DFT results

[r2SCANh, of the electrons alone, at long wavelengths] Ba2Ta2O7 (Cmcm): birefringence magnitude = 0.110, refractive index (RI) = 2.033
[r2SCAN0, of the electrons alone, at long wavelengths] In4Se4Sn (Pa-3, no. 205): birefringence magnitude = 0.000, refractive index (RI) = 2.777